DFT results

| Formula | Space group | Theory | Result |
|---|---|---|---|
| Au2AgSn | P-6m2 | GGA-PBEsol | unit cell volume 84.57 Å³; number of formula units Z 1 |
| Ag2AuZn | P4/mmm | r²SCAN | conventional cell volume (Z = 1) 66.08 Å³ |
| rock-salt NaCl | Fm-3m | vdW-DF-cx | unit cell volume 183.1 Å³; number of formula units Z 4 |
| La2UO6 | P212121 | r²SCAN | volume of the conventional unit cell 588.2 Å³; number of formula units Z 4 |